Calculated properties

At the ensemble Monte Carlo (on r2SCAN's valleys corrected by HSE06) level, AgCd2InS4 (silver cadmium indium sulfide) in Cm shows a fall of the electrons' velocity between the field of its maximum and twice that field of 27 %, a maximum drift velocity of electrons of 1.83 10⁷ cm/s, a field at which electrons reach 90% of their maximum velocity of 37 kV/cm, an electron mobility along the field by Monte Carlo of 600 cm²/(V s), a field at the electrons' peak velocity of 51 kV/cm and a mean energy of electrons at 100 kV/cm of 0.886 eV.